LaPdGe2Si in I4mm, +2% biaxial strain in the (100) plane | r2SCAN | frequency of the lowest Γ-point optical mode (negative values denote imaginary frequencies) 84.52 cm-1
SnGeSi in P3m1, -1% biaxial strain in the (0001) plane | PBEsol | frequency of the lowest Γ-point optical mode (negative values denote imaginary frequencies) 42.89 cm-1
AlAuSr2 in R3m, no. 160 | PBEsol | frequency of the lowest Γ-point optical mode (negative values denote imaginary frequencies) 74.60 cm-1
AlMoGe in P3_212, no. 153 | MACE-MPA-0 (machine-learned potential) | frequency of the lowest Γ-point optical mode (negative values denote imaginary frequencies) 113.5 cm-1
Nb2TaTi in Fm-3m, no. 225, on the lattice of TiTaMo2 | PBEsol | frequency of the lowest Γ-point optical mode (negative values denote imaginary frequencies) 161.3 cm-1
ZrHfGe2As2 in P4mm, no. 99 | optB88-vdW | frequency of the lowest Γ-point optical mode (negative values denote imaginary frequencies) 81.88 cm-1
Ag2PdBa in R-3m, no. 166 | r2SCAN | frequency of the lowest Γ-point optical mode (negative values denote imaginary frequencies) 44.27 cm-1
MgBa4S5 in R-3m, no. 166, on the lattice of Ba4MgSe5 | PBEsol | frequency of the lowest Γ-point optical mode (negative values denote imaginary frequencies) -69.55 cm-1 | average electronic part of the relative permittivity 5.134 | polarization-averaged long-wavelength refractive index 2.266 | refractive index difference ne − no -0.005
CdPbTe2 in P3m1, no. 156 | rVV10 | frequency of the lowest Γ-point optical mode (negative values denote imaginary frequencies) 10.17 cm-1
Bi3AsSe6 in R3m, no. 160 | MACE-MPA-0+D3(BJ) (machine-learned potential) | frequency of the lowest Γ-point optical mode (negative values denote imaginary frequencies) 19.84 cm-1
HgRh2Nb in I4/mmm, no. 139 | PBEsol | frequency of the lowest Γ-point optical mode (negative values denote imaginary frequencies) 101.0 cm-1
Zn3Hg2Mg2Te7 in R3m, no. 160 | HSE06 | frequency of the lowest Γ-point optical mode (negative values denote imaginary frequencies) 15.90 cm-1